Simulation summary

HSE06 + SOC predicts that the In0.125Al0.875As0.0625P0.9375/AlGaAs (Al fraction 0.8125) heterojunction, (001) orientation, at the in-plane lattice constant of AlAs0.5P0.5 has an electron barrier from the first layer into the second of 0.267 eV, a hole barrier from the first layer into the second of -0.551 eV, a calculated first layer's gap of 2.112 eV and a calculated second layer's gap of 1.828 eV.
HSE06 + SOC predicts that the InAs/AlAsSb (Sb fraction 0.5625) heterojunction, (001) orientation, at the in-plane lattice constant of InAs has an electron barrier from the first layer into the second of 1.084 eV, a hole barrier from the first layer into the second of -0.048 eV, a calculated first layer's gap of 0.300 eV and a calculated second layer's gap of 1.336 eV.
HSE06 + SOC predicts that the AlGaSb (Al fraction 0.875)/AlAsSb (Sb fraction 0.9375) heterojunction, (001) orientation, at the in-plane lattice constant of GaSb has an electron barrier from the first layer into the second of 0.00601 eV, a hole barrier from the first layer into the second of 0.102 eV, a calculated first layer's gap of 1.39 eV and a calculated second layer's gap of 1.50 eV.
HSE06 + SOC gives the HgMgS (Hg fraction 0.5625)/Hg0.3125Zn0.6875Se0.6875Te0.3125 heterojunction, (001) orientation, at the in-plane lattice constant of InP an electron barrier from the first layer into the second of 0.250 eV, a hole barrier from the first layer into the second of -0.970 eV, a calculated first layer's gap of 1.735 eV and a calculated second layer's gap of 1.015 eV.
HSE06 + SOC gives InAs/Al0.8125Ga0.1875As0.375Sb0.625 on GaSb(001) an electron barrier from the first layer into the second of 1.152 eV, a hole barrier from the first layer into the second of -0.144 eV, a calculated first layer's gap of 0.263 eV and a calculated second layer's gap of 1.271 eV.
HSE06 + SOC gives the InAs/InAlAs (In fraction 0.5) heterojunction, (001) orientation, at the in-plane lattice constant of InP an electron barrier from the first layer into the second of 0.694 eV, a hole barrier from the first layer into the second of 0.417 eV, a calculated first layer's gap of 0.319 eV and a calculated second layer's gap of 1.429 eV.
HSE06 + SOC predicts that GaAs0.25Sb0.75/In0.1875Al0.8125As on InP(001) has an electron barrier from the first layer into the second of 0.0986 eV, a hole barrier from the first layer into the second of 1.02 eV, a calculated first layer's gap of 0.634 eV and a calculated second layer's gap of 1.75 eV.
HSE06 + SOC gives the In0.25Al0.4375Ga0.3125Sb/GaAsSb (Sb fraction 0.875) heterojunction, (001) orientation, at the in-plane lattice constant of GaSb an electron barrier from the first layer into the second of -0.514 eV, a hole barrier from the first layer into the second of -0.094 eV, a calculated first layer's gap of 1.046 eV and a calculated second layer's gap of 0.438 eV.
HSE06 + SOC predicts that the GaN/AlGaN (Al fraction 0.3125) heterojunction, (10−10) orientation, at the in-plane lattice constant of GaN has an electron barrier from the first layer into the second of 0.292 eV, a calculated first layer's gap of 3.22 eV and a calculated second layer's gap of 3.69 eV.
a dielectric-dependent hybrid + SOC gives β-Al0.5Ga1.5O3/β-Al1.5Ga0.5O3 on β-Al1.5Ga0.5O3(010) an electron barrier from the first layer into the second of 1.085 eV, a calculated first layer's gap of 5.739 eV and a calculated second layer's gap of 7.064 eV.
HSE06 + SOC gives the InAlAs (In fraction 0.6875)/InGaAs (In fraction 0.5) heterojunction, (001) orientation, at the in-plane lattice constant of InP an electron barrier from the first layer into the second of -0.248 eV, a hole barrier from the first layer into the second of -0.103 eV, a calculated first layer's gap of 1.003 eV and a calculated second layer's gap of 0.652 eV.
a dielectric-dependent hybrid + SOC predicts that KTaO3/K0.5Ag0.5TaO3 on SrTiO3(001) (remark: this method failed a lab check: barrier for electrons) has an electron barrier from the first layer into the second of 0.107 eV.
a dielectric-dependent hybrid + SOC gives the LaGa0.75Sc0.25O3/YScO3 heterojunction, (001) orientation, at the in-plane lattice constant of K0.5Ag0.5TaO3 (remark: this method failed a lab check: barrier for electrons) an electron barrier from the first layer into the second of 0.285 eV.
HSE06 + SOC gives the SiGe (Ge fraction 0.125)/SiGe (Ge fraction 0.84375) heterojunction, (001) orientation, at the in-plane lattice constant of Si0.3125Ge0.6875 an electron barrier from the first layer into the second of 0.643 eV, a hole barrier from the first layer into the second of -0.464 eV, a calculated first layer's gap of 0.706 eV and a calculated second layer's gap of 0.884 eV.
HSE06 + SOC gives the InGaSb (In fraction 0.125)/InGaSb (In fraction 0.3125) heterojunction, (001) orientation, at the in-plane lattice constant of GaSb an electron barrier from the first layer into the second of -0.0282 eV, a hole barrier from the first layer into the second of -0.0733 eV, a calculated first layer's gap of 0.453 eV and a calculated second layer's gap of 0.351 eV.
HSE06 + SOC predicts that the MgSTe (Te fraction 0.625)/AlSb heterojunction, (110) orientation, at the in-plane lattice constant of AlSb (remark: this method failed a lab check: barrier for electrons) has an electron barrier from the first layer into the second of 0.262 eV.
HSE06 + SOC predicts that the HgCdS (Hg fraction 0.5625)/ZnCdS (Zn fraction 0.125) heterojunction, (001) orientation, at the in-plane lattice constant of InP has an electron barrier from the first layer into the second of 0.744 eV, a hole barrier from the first layer into the second of 0.333 eV, a calculated first layer's gap of 1.04 eV and a calculated second layer's gap of 2.12 eV.
HSE06 + SOC gives InAs0.3125P0.6875/In0.9375Al0.0625P on InP(001) an electron barrier from the first layer into the second of 0.232 eV, a hole barrier from the first layer into the second of 0.231 eV, a calculated first layer's gap of 1.020 eV and a calculated second layer's gap of 1.483 eV.
a dielectric-dependent hybrid + SOC predicts that the CaTiO3/PbTi0.5Ge0.5O3 heterojunction, (001) orientation, at the in-plane lattice constant of PbTi0.5Ge0.5O3 (remark: this method failed a lab check: barrier for electrons) has an electron barrier from the first layer into the second of 0.383 eV.
a dielectric-dependent hybrid + SOC gives the SrTi0.75Ge0.25O3/KTa0.75Nb0.25O3 heterojunction, (001) orientation, at the in-plane lattice constant of SrTiO3 (remark: this method failed a lab check: barrier for electrons) an electron barrier from the first layer into the second of -0.372 eV.
HSE06 + SOC predicts that the InGaAs (In fraction 0.5)/In0.125Al0.3125Ga0.5625As heterojunction, (001) orientation, at the in-plane lattice constant of In0.25Al0.75As has an electron barrier from the first layer into the second of 0.461 eV, a hole barrier from the first layer into the second of 0.202 eV, a calculated first layer's gap of 0.727 eV and a calculated second layer's gap of 1.39 eV.
a dielectric-dependent hybrid + SOC predicts that the BiAl0.25Lu0.75O3/PbHfO3 heterojunction, (001) orientation, at the in-plane lattice constant of BaSnO3 (remark: this method failed a lab check: barrier for electrons) has an electron barrier from the first layer into the second of 0.094 eV.
a dielectric-dependent hybrid + SOC predicts that the PbHfO3/CaZrO3 heterojunction, (001) orientation, at the in-plane lattice constant of PbHfO3 (remark: this method failed a lab check: barrier for electrons) has an electron barrier from the first layer into the second of 1.367 eV.
HSE06 + SOC gives Zn0.75Cd0.25S0.8125Se0.1875/Zn0.6875Cd0.3125S on Zn0.6875Cd0.3125S(001) an electron barrier from the first layer into the second of -0.050 eV, a hole barrier from the first layer into the second of 0.198 eV, a calculated first layer's gap of 2.671 eV and a calculated second layer's gap of 2.819 eV.